Calculations on MgP₄O₈ (P-1) with PBEsol yield a shear modulus (Hill average) of 26.06 GPa, a Young's modulus (Hill average) of 61.48 GPa, a Poisson's ratio (Hill average) of 0.180, a longitudinal speed of sound in a polycrystal of 4.943 km/s and a transverse speed of sound in a polycrystal of 3.089 km/s.
With r²SCAN+U, we obtain for CoTe₆O₁₃ (P-1) (T = 300 K) a frequency below which heat is carried in 100 nm grains (50%) of 37 cm-1 and a frequency below which heat is carried in 100 nm grains (90%) of 203 cm-1.
With r²SCAN with HSE06 band edges, we obtain for an O atom occupying an As lattice site in Ga₈SbAs₇ (F-43m) (Wyckoff position 24g (0.0, 0.25, 0.25)) a zero phonon line (hole capture at charge 0) of 0.51 eV, a relaxation energy (hole capture at charge 0) of 0.12 eV, a mean phonon energy (hole capture at charge 0) of 25 meV, a lower bound on the Huang Rhys factor (hole capture at charge 0) of 4.9, a classical barrier to nonradiative capture (hole capture at charge 0) of 0.32 eV and an emission peak if radiative (hole capture at charge 0) of 0.39 eV.
With r²SCAN+rVV10, we obtain for InAtBr2 (C2/m) a mean Bader charge (In) of 1.35 e, a mean Bader charge (At) of -0.27 e and a mean Bader charge (Br) of -0.54 e.
With r²SCAN+D3(BJ), we obtain for a 2D sheet of VNi₂Te₃ (P2₁/m) (1-layer) a cleavage energy of 0.49 J/m2.
Calculations on BaNiCl₆ (R-3m) (at p = 4 GPa) with PBEsol yield a refractive index at 589 nm of 1.442, an extinction coefficient at 589 nm of 1.444, a refractive index at 193 nm of 2.283 and an extinction coefficient at 193 nm of 0.368.
Calculations on Cd₄Sn₂S₃Se₃ (Cm) with MACE-MPA-0 (machine-learned potential) yield a lowest optical phonon at the zone centre (negative if imaginary) of -48.38 cm⁻¹.
Calculations on Ra3Am2O7 (I4/mmm) with r2SCAN yield a net magnetic moment of 0.00 μB/atom.
Calculations on RuIr4Te6Se4 (C2/m) with r²SCAN+rVV10 yield a formation energy of -0.36 eV/atom.
With r2SCAN, we obtain for LaScNi₂ (R-3m) a unscreened plasma energy of free electrons of 3.93 eV, a least unscreened plasma energy over polarisations of 3.39 eV, a lowest plasmon of 11.31 eV, a plasmonic quality −ε1/ε2 at 633 nm of 0.34, a sunlight absorbed by an opaque piece of 41 % and a daylight through a 10 nm film of 25 %.
Calculations on a Mg self-interstitial in Mg₃HgTe₄ (P-43m) with r²SCAN+rVV10 with HSE06 band edges (remark: further charges may be stable) yield a transition level above valence band (+2/+1) of 1.89 eV, a transition level below conduction band (+2/+1) of 0.10 eV, a transition level above valence band (+1/0) of 1.96 eV and a transition level below conduction band (+1/0) of 0.02 eV.
With r2SCAN, we obtain for V₅Pd (Cmmm) a field gradient Vzz (Pd) of 8.63 ×10²¹ V/m², a field gradient's asymmetry (Pd) of 0.42, a quadrupole coupling size (Pd) of 138 MHz and a highest NQR line (Pd) of 40.0 MHz.
Calculations on LiSnRuO4 (Imma) with r2SCAN yield a mean Bader charge (Li) of 0.91 e, a mean Bader charge (Sn) of 2.48 e, a mean Bader charge (Ru) of 1.45 e and a mean Bader charge (O) of -1.21 e.
With the study of adsorption in HSE06 (starting from r²SCAN's structures), we obtain for Mo₄PdAuN₂(001) surface (P2/m) an adsorption energy of H by HSE06 of -0.24 eV.
With r²SCAN+rVV10, we obtain for K₄Nb₂OS₁₀ (Pca2₁) an energy above hull of 6 meV/atom, a cohesive energy of 4.22 eV/atom and a density of 2.70 g/cm³.
Calculations on MgTiPt2Sb2 (I-42d) with r²SCAN shifted to the HSE06 gap yield a calculated onset above band gap of 0.02 eV, an onset of direct absorption at 10 per μm of 1.38 eV, a direct absorption at 589 nm of 40 per μm and an efficiency of an ideal solar cell 0.5 μm thick by direct absorption of 31.2 %.
With EAM (force field), we obtain for Pt2NiCo3 (C2/m) (remark: without LO-TO splitting) a highest zone-center phonon frequency of 280 cm-1.
With HSE12s, we obtain for Ta₄AlSi(100) surface (I422) (12.4 Å thick film) a work function of 3.72 eV.
With r2SCAN, we obtain for NaPuMo₂O₈ (I-4) a volume of 13.2 Å³/atom.
With r2SCAN, we obtain for the 99Ru Mössbauer spectrum of Y2MgRuC (P4/mmm) an isomer shift against Ru metal (Ru) of -0.05 mm/s, a quadrupole coupling (Ru) of -1.70 mm/s, a field gradient Vzz (Ru) of -21.9 ×10²¹ V/m² and a field gradient's asymmetry (Ru) of 0.00.
Calculations on CsRbIn₂Br₆ (Cm) with HSE06 yield a calculated band gap of 3.60 eV.
Calculations on a neutral Fe-on-Ni antisite in FePtPdNi (I-4m2) (32-atom cell) with PBEsol yield a density of states within about 0.4 eV of the Fermi level of 1.008 states/eV per atom, a spin polarisation near the Fermi level of -34.01 %, a net spin moment of the cell of 36.55 μB and a largest spin moment on one atom of 3.119 μB.
Calculations on Zr2CrCoIr2Al2 (P-4m2) with r2SCAN yield a shear modulus of 76.8 GPa, a Young's modulus of 200 GPa, a Poisson ratio of 0.31, a density of 9.78 g/cm³, a hydrostatic bulk modulus of 171 GPa and a universal anisotropy index of 1.3.
Calculations on Pbcn W2C(101) on F-43m HfPdSn(110) with r²SCAN+rVV10 yield a shortest distance across of 2.23 Å and an interface dipole of 0.113 eV.
Calculations on InIr₂Te₃ (P-3m1) with r²SCAN+rVV10 yield an interband ε2 (3 eV) of 14 and an interband ε2 (5 eV) of 8.3.
With r²SCAN+rVV10 with HSE06 band edges, we obtain for Se on the S site in Ge₄Se₃S (P-1) (Δμ at the growth limit of lowest defect ΔHf) a formation energy with Fermi level at valence band top (charge 0) of -0.02 eV.
With r2SCAN, we obtain for Cd₂SnZn₂Te₅ (Cm) (Cm chemical order, 53% hetero-pairs) (remark: doubtful) a hole mass (harmonic mean over directions) of 1.327 m_e.
With r²SCAN+rVV10 with HSE06 band edges, we obtain for a N atom occupying a Se lattice site in Mg₂Al₂Se₅ (P-3m1) (2d (1/3, 2/3, z) with z = 0.4, growth limit where the defect's ΔHf is lowest) (remark: further charges may be stable) a formation energy with Fermi level in mid gap of 1.36 eV.
Calculations on an Au self-interstitial in ZnAu₂F₈ (P2₁/c) (Δμ at the growth limit of lowest defect ΔHf) with r²SCAN with HSE06 band edges yield a formation energy with Fermi level in mid gap of 1.75 eV.
Calculations on CsCePdTe₃ (Cmcm) with HSE06 yield a calculated band gap of 0.00 eV.
Calculations on La2MnNiSi4 (Amm2) with r2SCAN yield a mean spins with what they induce (Mn) of 3.75 μB.
Calculations on Ca2Au2InGa3 (Cm) with r2SCAN yield an elastic constant (C46) of 0.1 GPa.